| Formula | Symmetry | Theory | Result |
|---|---|---|---|
| VCs2F6 | Immm | r2SCAN+U | root mean square displacement (RMSD) of F along the crystallographic a axis at 298 K 0.202 Å; root-mean-square displacement of fluorine atoms along b at 298 K 0.194 Å; root mean square atomic displacement (F, ∥ c, 298 K) 0.189 Å |
| V2Pd3S8 | P-3m1 | r2SCAN+rVV10 | root mean square atomic displacement (Pd, ∥ c, 298 K) 0.139 Å; 298 K rms displacement ⟨u_⊥c²⟩^(1/2) of palladium atoms 0.115 Å; root mean square atomic displacement (V, ∥ c, 298 K) 0.123 Å; 298 K rms displacement ⟨u_⊥c²⟩^(1/2) of vanadium atoms 0.121 Å; root mean square atomic displacement (S, ∥ c, 298 K) 0.142 Å; 298 K rms displacement ⟨u_⊥c²⟩^(1/2) of sulfur atoms 0.135 Å |
| CuYSrSe2S | Cmcm | DFT (r2SCAN) | root mean square displacement (RMSD) of Sr along the crystallographic a axis at 298 K 0.090 Å; root-mean-square displacement of strontium atoms along b at 298 K 0.103 Å; root mean square atomic displacement (Sr, ∥ c, 298 K) 0.139 Å; root mean square displacement (RMSD) of Y along the crystallographic a axis at 298 K 0.081 Å; root-mean-square displacement of yttrium atoms along b at 298 K 0.095 Å; root mean square atomic displacement (Y, ∥ c, 298 K) 0.083 Å |
| FeHfSi | Pnma | DFT (r2SCAN) | root mean square displacement (RMSD) of Si along the crystallographic a axis at 298 K 0.062 Å; root-mean-square displacement of silicon atoms along b at 298 K 0.061 Å; root mean square atomic displacement (Si, ∥ c, 298 K) 0.069 Å |
| Sn2CdBeAs4 | I-42m | r2SCAN+rVV10 | root mean square atomic displacement (Be, ∥ c, 298 K) 0.104 Å; 298 K rms displacement ⟨u_⊥c²⟩^(1/2) of beryllium atoms 0.106 Å; root mean square atomic displacement (Cd, ∥ c, 298 K) 0.124 Å; 298 K rms displacement ⟨u_⊥c²⟩^(1/2) of cadmium atoms 0.113 Å; root mean square atomic displacement (Sn, ∥ c, 298 K) 0.098 Å; 298 K rms displacement ⟨u_⊥c²⟩^(1/2) of tin atoms 0.094 Å |
| CrInMgO4 | P4122 | r2SCAN+U | root mean square atomic displacement (Mg, ∥ c, 298 K) 0.072 Å; 298 K rms displacement ⟨u_⊥c²⟩^(1/2) of magnesium atoms 0.071 Å; root mean square atomic displacement (In, ∥ c, 298 K) 0.066 Å; 298 K rms displacement ⟨u_⊥c²⟩^(1/2) of indium atoms 0.064 Å; root mean square atomic displacement (Cr, ∥ c, 298 K) 0.058 Å; 298 K rms displacement ⟨u_⊥c²⟩^(1/2) of chromium atoms 0.058 Å |
| IrYSr3O6 | R-3c | DFT (r2SCAN) | root mean square atomic displacement (Sr, ∥ c, 298 K) 0.076 Å; 298 K rms displacement ⟨u_⊥c²⟩^(1/2) of strontium atoms 0.075 Å; root mean square atomic displacement (Y, ∥ c, 298 K) 0.058 Å; 298 K rms displacement ⟨u_⊥c²⟩^(1/2) of yttrium atoms 0.066 Å; root mean square atomic displacement (Ir, ∥ c, 298 K) 0.051 Å; 298 K rms displacement ⟨u_⊥c²⟩^(1/2) of iridium atoms 0.057 Å |
| La2LiHO3 | Immm | DFT (r2SCAN) | root mean square displacement (RMSD) of O along the crystallographic a axis at 298 K 0.097 Å; root-mean-square displacement of oxygen atoms along b at 298 K 0.088 Å; root mean square atomic displacement (O, ∥ c, 298 K) 0.083 Å; root mean square displacement (RMSD) of H along the crystallographic a axis at 298 K 0.120 Å; root-mean-square displacement of hydrogen atoms along b at 298 K 0.140 Å; root mean square atomic displacement (H, ∥ c, 298 K) 0.167 Å |
| Al6Ca5O14 | Cmc21 | DFT (r2SCAN) | root mean square displacement (RMSD) of O along the crystallographic a axis at 298 K 0.090 Å; root-mean-square displacement of oxygen atoms along b at 298 K 0.092 Å; root mean square atomic displacement (O, ∥ c, 298 K) 0.080 Å |
| Li16Nb2ON8 | R-3 | DFT (r2SCAN) | root mean square atomic displacement (Li, ∥ c, 298 K) 0.107 Å; 298 K rms displacement ⟨u_⊥c²⟩^(1/2) of lithium atoms 0.107 Å; root mean square atomic displacement (Nb, ∥ c, 298 K) 0.059 Å; 298 K rms displacement ⟨u_⊥c²⟩^(1/2) of niobium atoms 0.057 Å; root mean square atomic displacement (O, ∥ c, 298 K) 0.075 Å; 298 K rms displacement ⟨u_⊥c²⟩^(1/2) of oxygen atoms 0.078 Å |
| SrFePO4F2 | P21/c | r2SCAN+U | root mean square displacement (RMSD) of P along the crystallographic a axis at 298 K 0.066 Å; root-mean-square displacement of phosphorus atoms along b at 298 K 0.074 Å; root mean square atomic displacement (P, ∥ c, 298 K) 0.068 Å; root mean square displacement (RMSD) of O along the crystallographic a axis at 298 K 0.096 Å; root-mean-square displacement of oxygen atoms along b at 298 K 0.097 Å; root mean square atomic displacement (O, ∥ c, 298 K) 0.097 Å |
| Sr3Cu2Fe2O5Se2 | I4/mmm | DFT (r2SCAN) | root mean square atomic displacement (Sr, ∥ c, 298 K) 0.103 Å; 298 K rms displacement ⟨u_⊥c²⟩^(1/2) of strontium atoms 0.088 Å; root mean square atomic displacement (Cu, ∥ c, 298 K) 0.125 Å; 298 K rms displacement ⟨u_⊥c²⟩^(1/2) of copper atoms 0.142 Å; root mean square atomic displacement (Fe, ∥ c, 298 K) 0.072 Å; 298 K rms displacement ⟨u_⊥c²⟩^(1/2) of iron atoms 0.072 Å |